Calculated properties

When KCr2TiO8 (C2/m) is calculated with r²SCAN+U, the Cr–O nearest-neighbor distance is 1.60 Å, the Ti–O nearest-neighbor distance is 1.94 Å and the K–O nearest-neighbor distance is 2.80 Å.
When CeAmPo6 (Amm2) is calculated with r²SCAN+rVV10, the smallest polonium–polonium separation d_min is 3.21 Å, the Am–Po nearest-neighbor distance is 3.33 Å and the Ce–Po nearest-neighbor distance is 3.34 Å.
We ran DFT (r2SCAN) on YMnCoSi2 (I-4m2) and found that its Co–Si nearest-neighbor distance is 2.36 Å, its Mn–Si nearest-neighbor distance is 2.36 Å and its Y–Si nearest-neighbor distance is 3.00 Å.
When In2O3 (Pbcn) is calculated with DFT (r2SCAN), the In–O nearest-neighbor distance is 2.14 Å.
When Sr2CePuO6 (P2_1/c) is calculated with r²SCAN+U, the Pu–O nearest-neighbor distance is 2.23 Å, the Ce–O nearest-neighbor distance is 2.24 Å and the Sr–O nearest-neighbor distance is 2.50 Å.
We ran r²SCAN+rVV10 on C4H10O3S (P2_1/c) and found that its H–O nearest-neighbor distance is 0.98 Å, its C–H nearest-neighbor distance is 1.09 Å and its O–S nearest-neighbor distance is 1.53 Å.
We ran DFT (r2SCAN) on Sc2Pd2Ag (P4/mbm) and found that its Sc–Pd nearest-neighbor distance is 2.68 Å and its Pd–Ag nearest-neighbor distance is 2.90 Å.
When Y3Ir2Sn3 (Cmcm) is calculated with DFT (r2SCAN), the Ir–Sn nearest-neighbor distance is 2.64 Å and the Y–Ir nearest-neighbor distance is 2.99 Å.
We ran DFT (r2SCAN) on Ni4BiSb12 (Im-3) and found that its Ni–Sb nearest-neighbor distance is 2.59 Å and its Bi–Sb nearest-neighbor distance is 3.42 Å.
When Sc2Mg2AuHgZn2 (P-4m2) is calculated with DFT (r2SCAN), the Sc–Au nearest-neighbor distance is 2.85 Å, the Sc–Zn nearest-neighbor distance is 2.85 Å, the Mg–Au nearest-neighbor distance is 2.86 Å, the Mg–Zn nearest-neighbor distance is 2.86 Å and the Mg–Hg nearest-neighbor distance is 2.91 Å.
When Ca3Al2 (P4_2/mnm) is calculated with DFT (r2SCAN), the smallest aluminum–aluminum separation d_min is 2.77 Å and the Ca–Al nearest-neighbor distance is 3.20 Å.
When Y2Au4Zn (C2/m) is calculated with DFT (r2SCAN), the Au–Zn nearest-neighbor distance is 2.53 Å, the smallest gold–gold separation d_min is 2.83 Å and the Y–Au nearest-neighbor distance is 2.90 Å.
We ran DFT (r2SCAN) on Ba4Al3Ge5 (P-6m2) and found that its Al–Ge nearest-neighbor distance is 2.52 Å, its smallest germanium–germanium separation d_min is 2.52 Å, its Ba–Ge nearest-neighbor distance is 3.51 Å and its Ba–Al nearest-neighbor distance is 3.60 Å.
We ran DFT (r2SCAN) on Li2HfAsP (P3m1) and found that its Li–P nearest-neighbor distance is 2.45 Å, its Li–As nearest-neighbor distance is 2.48 Å and its Hf–P nearest-neighbor distance is 2.67 Å.
When Ti2Au2C (R-3m) is calculated with DFT (r2SCAN), the Ti–C nearest-neighbor distance is 2.11 Å and the Ti–Au nearest-neighbor distance is 2.80 Å.
We ran DFT (r2SCAN) on La2YB10O19 (C2) and found that its B–O nearest-neighbor distance is 1.33 Å, its La–O nearest-neighbor distance is 2.33 Å and its Y–O nearest-neighbor distance is 2.33 Å.